DFT results

[r2SCAN+rVV10] Ti(0001)/GaS monolayer junction (remark: the sheet didn't stay whole): unrelaxed W_sep = 6.83 J/m², vertical distance between the monolayer and the surface = 1.70 angstrom, contact work function = 4.54 eV, change in E_vac after adding the 2D layer = 0.710 eV
[r2SCAN+rVV10] monoclinic Lu3RhO6 (#14): total magnetic moment per atom = 0.00 Bohr magnetons per atom
[r2SCAN meta-GGA] Rb2Hg(CO3)2 (C2/m): electron density-of-states effective mass = 1.8 m_e, effective density of states in the conduction band at room temperature = 6.2e+19 per cm³, gap to the next-higher conduction band = 3.01 eV, hole effective mass = 1.7 m_e, valence-band density-of-states effective mass = 6.4 m_e, effective valence band density of states (300 K) = 4.1e+20 per cm³
[DD-PBE0] cubic Rb2HgTe (#225): calculated minimum direct energy gap = 2.730 eV
[a search for surface states (r2SCAN)] monoclinic SrSO4 (#14) (remark: may differ on a face or cut of like energy): calculated energy range of the band gap covered by surface states = 0.41 eV, calculated extent of occupied surface states into the band gap = 0.08 eV, calculated intrusion of empty surface bands into the bulk gap = 0.33 eV
[PBEsol+DMFT] hexagonal LaCo4Ga (#187): largest long-lived d-shell local moment in the paramagnetic state = 0.750 Bohr magnetons, maximum instantaneous local moment of a d shell = 1.601 Bohr magnetons
[HSE06 + spin-orbit coupling] junction between Si1−xGex (x = 0.1875) and Si1−xGex (x = 0.0625) on Si(001): conduction band offset of Si0.9375Ge0.0625 with respect to Si0.8125Ge0.1875 = -0.039 eV, valence band offset of Si0.8125Ge0.1875 with respect to Si0.9375Ge0.0625 = 0.131 eV, calculated energy gap of Si0.8125Ge0.1875 = 0.980 eV, calculated energy gap of Si0.9375Ge0.0625 = 1.073 eV
[r2SCAN meta-GGA] orthorhombic Ti2W5 (#69): ΔEf = -0.02 eV atom⁻¹